compound  symmetry  theory  remark  result
tetragonal silver cadmium gallium selenide AgCd₂GaSe₄  #121  HSE06 + SOC  -  undoped Seebeck coefficient (a, 900 K) -605 μV/K; undoped Seebeck coefficient (c, 900 K) -585 μV/K
tetragonal CuIn₂PS₂  #119  HSE06 + SOC  -  undoped Seebeck coefficient (600 K) -575 μV/K; undoped Seebeck coefficient (900 K) -382 μV/K
monoclinic magnesium hafnium titanium nitride Mg₃HfTi₂N₆  #12  HSE06 + SOC  -  undoped Seebeck coefficient (900 K) -204 μV/K
orthorhombic AsTeTi  #71  r²SCAN + SOC  The undoped crystal's own electrons and holes change the coefficient by 10 μV/K or more up to 10²¹ per cm³ at 300 K, up to 10²¹ at 600 K and up to 10²¹ at 900 K, and the second set's often at heavier doping and lower temperature too. Those values, of which some even have their sign reversed, hang on the overlap, and on giving electrons and holes the same relaxation time. r2SCAN can close a real gap. HSE06 gives these bands no gap  undoped Seebeck coefficient (a, 300 K) 12 μV/K; undoped Seebeck coefficient (a, 600 K) 8 μV/K; undoped Seebeck coefficient (a, 900 K) 9 μV/K; undoped Seebeck coefficient (b, 300 K) -8 μV/K; undoped Seebeck coefficient (b, 600 K) -78 μV/K; undoped Seebeck coefficient (b, 900 K) -114 μV/K
tetragonal barium titanium nitride BaTiN₂  #129  HSE06 + SOC  -  undoped Seebeck coefficient (a, 900 K) -376 μV/K
rhombohedral dirhodium trisulfate (Rh₂(SO₄)₃)  #148  r²SCAN + SOC  The holes are so heavy that they may hop rather than move in bands, which the calculation assumes  undoped Seebeck coefficient (a, 900 K) -409 μV/K; undoped Seebeck coefficient (c, 900 K) -712 μV/K
orthorhombic Cd₂HgSSe₂  #36  r²SCAN + SOC  The undoped crystal's own electrons and holes change the coefficient by 10 μV/K or more up to 10¹⁸ per cm³ at 600 K and up to 10¹⁹ at 900 K, and the second set's often at heavier doping and lower temperature too. Those values, of which some even have their sign reversed, hang on the gap, and on giving electrons and holes the same relaxation time. r2SCAN usually makes a gap too narrow. HSE06 gives these bands a gap of 1.11 eV  undoped Seebeck coefficient (a, 600 K) -450 μV/K; undoped Seebeck coefficient (a, 900 K) -293 μV/K; undoped Seebeck coefficient (b, 600 K) -442 μV/K; undoped Seebeck coefficient (b, 900 K) -291 μV/K; undoped Seebeck coefficient (c, 600 K) -470 μV/K; undoped Seebeck coefficient (c, 900 K) -308 μV/K
SiTe  Cmc21  r²SCAN + SOC  The undoped crystal's own electrons and holes change the coefficient by 10 μV/K or more up to 10¹⁸ per cm³ at 600 K and up to 10¹⁹ at 900 K, and the second set's often at heavier doping and lower temperature too. Those values, of which some even have their sign reversed, hang on the gap, and on giving electrons and holes the same relaxation time. r2SCAN usually makes a gap too narrow. HSE06 gives these bands a gap of 0.91 eV  undoped Seebeck coefficient (300 K) -388 μV/K; undoped Seebeck coefficient (600 K) -222 μV/K; undoped Seebeck coefficient (900 K) -156 μV/K
monoclinic indium gallium nitride In₃GaN₄  #8  HSE06 + SOC  -  undoped Seebeck coefficient (600 K) -723 μV/K; undoped Seebeck coefficient (900 K) -471 μV/K
hexagonal calcium copper zinc phosphide Ca₄Cu₃Zn₂P₅  #194  r²SCAN + SOC  The undoped crystal's own electrons and holes change the coefficient by 10 μV/K or more up to 10¹⁹ per cm³ at 300 K, up to 10¹⁹ at 600 K and up to 10²⁰ at 900 K, and the second set's often at heavier doping and lower temperature too. Those values hang on the gap, and on giving electrons and holes the same relaxation time. r2SCAN usually makes a gap too narrow. HSE06 gives these bands a gap of 0.59 eV  undoped Seebeck coefficient (300 K) 104 μV/K; undoped Seebeck coefficient (600 K) 66 μV/K; undoped Seebeck coefficient (900 K) 49 μV/K
tetragonal magnesium boronitride (Mg₃BN₃)  #123  r²SCAN + SOC  The undoped crystal's own electrons and holes change the coefficient by 10 μV/K or more up to 10¹⁸ per cm³ at 600 K and up to 10¹⁹ at 900 K, and the second set's often at heavier doping and lower temperature too. Those values, of which some even have their sign reversed, hang on the gap, and on giving electrons and holes the same relaxation time. r2SCAN usually makes a gap too narrow. HSE06 gives these bands a gap of 1.26 eV  undoped Seebeck coefficient (a, 600 K) -128 μV/K; undoped Seebeck coefficient (a, 900 K) -58 μV/K; undoped Seebeck coefficient (c, 600 K) -571 μV/K; undoped Seebeck coefficient (c, 900 K) -389 μV/K
tetragonal strontium tin tantalum oxide SrSnTa₂O₇  #119  HSE06 + SOC  -  undoped Seebeck coefficient (900 K) -353 μV/K
rhombohedral magnesium cadmium telluride MgCd₄Te₅  #160  HSE06 + SOC  -  undoped Seebeck coefficient (a, 900 K) -547 μV/K
monoclinic plumbic oxide (PbO₂)  #12  r²SCAN + SOC  The undoped crystal's own electrons and holes change the coefficient by 10 μV/K or more up to 10¹⁹ per cm³ at 300 K, up to 10²⁰ at 600 K and up to 10²¹ at 900 K, and the second set's often at heavier doping and lower temperature too. Those values, of which some even have their sign reversed, hang on the gap, and on giving electrons and holes the same relaxation time. r2SCAN usually makes a gap too narrow. HSE06 gives these bands a gap of 0.77 eV  undoped Seebeck coefficient (300 K) -158 μV/K; undoped Seebeck coefficient (600 K) -110 μV/K; undoped Seebeck coefficient (900 K) -101 μV/K
monoclinic calcium bismuth copper sulfide CaBiCuS₃  #11  r²SCAN + SOC  The undoped crystal's own electrons and holes change the coefficient by 10 μV/K or more up to 10¹⁹ per cm³ at 600 K and up to 10²⁰ at 900 K, and the second set's often at heavier doping and lower temperature too. Those values, of which some even have their sign reversed, hang on the gap, and on giving electrons and holes the same relaxation time. r2SCAN usually makes a gap too narrow. HSE06 gives these bands a gap of 1.22 eV  undoped Seebeck coefficient (300 K) -333 μV/K; undoped Seebeck coefficient (600 K) -140 μV/K; undoped Seebeck coefficient (900 K) -78 μV/K
monoclinic intermetallic Li₄Ba₃Sn₈  #12  r²SCAN + SOC  The undoped crystal's own electrons and holes change the coefficient by 10 μV/K or more up to 10²⁰ per cm³ at 300 K, up to 10²¹ at 600 K and up to 10²¹ at 900 K, and the second set's often at heavier doping and lower temperature too. Those values, of which some even have their sign reversed, hang on the overlap, and on giving electrons and holes the same relaxation time. r2SCAN can close a real gap. HSE06 gives these bands no gap  undoped Seebeck coefficient (300 K) -37 μV/K; undoped Seebeck coefficient (600 K) -45 μV/K; undoped Seebeck coefficient (900 K) -41 μV/K
Na2AuAs  Cmcm  r²SCAN + SOC  The undoped crystal's own electrons and holes change the coefficient by 10 μV/K or more up to 10¹⁹ per cm³ at 600 K and up to 10¹⁹ at 900 K, and the second set's often at heavier doping and lower temperature too. Those values, of which some even have their sign reversed, hang on the gap, and on giving electrons and holes the same relaxation time. r2SCAN usually makes a gap too narrow. HSE06 gives these bands a gap of 0.69 eV  undoped Seebeck coefficient (a, 300 K) -641 μV/K; undoped Seebeck coefficient (a, 600 K) -352 μV/K; undoped Seebeck coefficient (a, 900 K) -247 μV/K; undoped Seebeck coefficient (b, 300 K) -223 μV/K; undoped Seebeck coefficient (b, 600 K) -163 μV/K; undoped Seebeck coefficient (b, 900 K) -138 μV/K
hexagonal Ag₂Ba₂PSb  #187  r²SCAN + SOC  The undoped crystal's own electrons and holes change the coefficient by 10 μV/K or more up to 10¹⁸ per cm³ at 300 K, up to 10¹⁹ at 600 K and up to 10²⁰ at 900 K, and the second set's often at heavier doping and lower temperature too. Those values hang on the gap, and on giving electrons and holes the same relaxation time. r2SCAN usually makes a gap too narrow. HSE06 gives these bands a gap of 0.38 eV  undoped Seebeck coefficient (300 K) 46 μV/K; undoped Seebeck coefficient (600 K) 7 μV/K; undoped Seebeck coefficient (900 K) 8 μV/K
orthorhombic Hg₄SeTe₃  #31  HSE06 + SOC  -  undoped Seebeck coefficient (a, 300 K) -58 μV/K; undoped Seebeck coefficient (a, 600 K) -63 μV/K; undoped Seebeck coefficient (a, 900 K) -61 μV/K; undoped Seebeck coefficient (b, 300 K) -68 μV/K; undoped Seebeck coefficient (b, 600 K) -70 μV/K; undoped Seebeck coefficient (b, 900 K) -66 μV/K
Ba2SiP2  P21/c  r²SCAN + SOC  The undoped crystal's own electrons and holes change the coefficient by 10 μV/K or more up to 10¹⁸ per cm³ at 600 K and up to 10¹⁹ at 900 K, and the second set's often at heavier doping and lower temperature too. Those values, of which some even have their sign reversed, hang on the gap, and on giving electrons and holes the same relaxation time. r2SCAN usually makes a gap too narrow. HSE06 gives these bands a gap of 0.80 eV  undoped Seebeck coefficient (third, 300 K) -400 μV/K; undoped Seebeck coefficient (third, 600 K) -341 μV/K; undoped Seebeck coefficient (third, 900 K) 18 μV/K
tetragonal BPSe₄  #82  r²SCAN + SOC  -  undoped Seebeck coefficient (900 K) 86 μV/K
monoclinic Ag₂SiTe₃  #9  HSE06 + SOC  -  undoped Seebeck coefficient (600 K) -385 μV/K; undoped Seebeck coefficient (900 K) -197 μV/K
orthorhombic Ag₃NbS₂Se₂  #35  r²SCAN + SOC  -  undoped Seebeck coefficient (a, 900 K) 453 μV/K; undoped Seebeck coefficient (b, 900 K) 551 μV/K; undoped Seebeck coefficient (c, 900 K) 477 μV/K
tetragonal barium calcium telluride BaCaTe₄  #125  r²SCAN + SOC  The undoped crystal's own electrons and holes change the coefficient by 10 μV/K or more up to 10¹⁹ per cm³ at 600 K and up to 10¹⁹ at 900 K, and the second set's often at heavier doping and lower temperature too. Those values, of which some even have their sign reversed, hang on the gap, and on giving electrons and holes the same relaxation time. r2SCAN usually makes a gap too narrow. HSE06 gives these bands a gap of 0.80 eV  undoped Seebeck coefficient (300 K) 26 μV/K; undoped Seebeck coefficient (600 K) -11 μV/K; undoped Seebeck coefficient (900 K) -24 μV/K
monoclinic magnesium hafnium titanium nitride Mg₂HfTiN₄  #10  HSE06 + SOC  -  undoped Seebeck coefficient (900 K) -223 μV/K
Sn4GeTe4Se  R3m  r²SCAN + SOC  The undoped crystal's own electrons and holes change the coefficient by 10 μV/K or more up to 10¹⁸ per cm³ at 300 K, up to 10¹⁹ at 600 K and up to 10²⁰ at 900 K, and the second set's often at heavier doping and lower temperature too. Those values, of which some even have their sign reversed, hang on the gap, and on giving electrons and holes the same relaxation time. r2SCAN usually makes a gap too narrow. HSE06 gives these bands a gap of 0.17 eV  undoped Seebeck coefficient (300 K) -27 μV/K; undoped Seebeck coefficient (600 K) -47 μV/K
CuGePS  R3m  r²SCAN + SOC  The undoped crystal's own electrons and holes change the coefficient by 10 μV/K or more up to 10¹⁹ per cm³ at 300 K, up to 10²⁰ at 600 K and up to 10²⁰ at 900 K, and the second set's often at heavier doping and lower temperature too. Those values, of which some even have their sign reversed, hang on the gap, and on giving electrons and holes the same relaxation time. r2SCAN usually makes a gap too narrow. HSE06 gives these bands a gap of 0.63 eV  undoped Seebeck coefficient (a, 300 K) -69 μV/K; undoped Seebeck coefficient (a, 600 K) -74 μV/K; undoped Seebeck coefficient (a, 900 K) -84 μV/K; undoped Seebeck coefficient (c, 300 K) -123 μV/K; undoped Seebeck coefficient (c, 600 K) -99 μV/K; undoped Seebeck coefficient (c, 900 K) -85 μV/K
SrInAlTe4  P4/nbm  r²SCAN + SOC  The undoped crystal's own electrons and holes change the coefficient by 10 μV/K or more up to 10¹⁸ per cm³ at 900 K, and the second set's often at heavier doping and lower temperature too. Those values hang on the gap, and on giving electrons and holes the same relaxation time. r2SCAN usually makes a gap too narrow. HSE06 gives these bands a gap of 1.27 eV  undoped Seebeck coefficient (600 K) -507 μV/K; undoped Seebeck coefficient (900 K) -379 μV/K
trigonal magnesium zinc oxide MgZn₄O₅  #156  r²SCAN + SOC  -  undoped Seebeck coefficient (900 K) -633 μV/K
trigonal silver platinum selenide AgPt₂Se₃  #164  r²SCAN + SOC  The undoped crystal's own electrons and holes change the coefficient by 10 μV/K or more up to 10¹⁹ per cm³ at 300 K, up to 10²⁰ at 600 K and up to 10²¹ at 900 K, and the second set's often at heavier doping and lower temperature too. Those values, of which some even have their sign reversed, hang on the gap, and on giving electrons and holes the same relaxation time. r2SCAN usually makes a gap too narrow. HSE06 gives these bands a gap of 0.55 eV  undoped Seebeck coefficient (300 K) -350 μV/K; undoped Seebeck coefficient (600 K) -228 μV/K; undoped Seebeck coefficient (900 K) -194 μV/K
tetragonal GeHg₂P₄Si  #82  r²SCAN + SOC  The undoped crystal's own electrons and holes change the coefficient by 10 μV/K or more up to 10¹⁸ per cm³ at 900 K, and the second set's often at heavier doping and lower temperature too. Those values hang on the gap, and on giving electrons and holes the same relaxation time. r2SCAN usually makes a gap too narrow. HSE06 gives these bands a gap of 1.43 eV  undoped Seebeck coefficient (a, 600 K) -486 μV/K; undoped Seebeck coefficient (a, 900 K) -331 μV/K; undoped Seebeck coefficient (c, 600 K) -347 μV/K; undoped Seebeck coefficient (c, 900 K) -246 μV/K
cubic antiperovskite OSnSr₃  -  HSE06 + SOC  -  undoped Seebeck coefficient (300 K) -9 μV/K; undoped Seebeck coefficient (600 K) -4 μV/K; undoped Seebeck coefficient (900 K) 3 μV/K